Simulation summary

r2SCAN+rVV10 run on orthorhombic Sr2MgBi2 (space group Cmc21, no. 36), at 300 K finished: frequency below which phonons contribute 50% of κ_L in 100 nm grains = 35 cm-1, frequency below which phonons contribute 90% of κ_L in 100 nm grains = 76 cm-1
LC-ωPBE run on weissbergite (thallium antimony sulfide) (space group P-1, no. 2), on the r2SCAN+rVV10 structure finished: calculated band gap = 6.08 eV; vs measured: band gap 1.42 eV (thermal gap, conductivity vs temperature)
r²SCAN run on cubic Ti3Zn (space group Pm-3m, no. 221) finished: shear modulus G = 55 GPa, Young's modulus = 142 GPa
r²SCAN run on YAuIn2 (space group I4/mmm) finished: shear modulus G = 33 GPa, Young's modulus = 86 GPa